Computed values

Nd5As4O12Cl3 (P2/c)
functional: r2SCAN
me* (10° from [100]): 1.1 m₀
electron effective mass at 10° from c*: 5.0 m₀
b-axis electron effective mass: 6.9 m₀